- MgLu2SiSe6 in R-3: SevenNet-l3i5 (machine-learned potential) volume of the conventional unit cell (hexagonal axes, Z = 3) 728.4 Å³
- CsRhSe2 in R-3m: PET-OMat-S (machine-learned potential) volume of the conventional unit cell (hexagonal axes) 313.1 Å³, number of formula units Z 3, volume per atom 26.09 Å³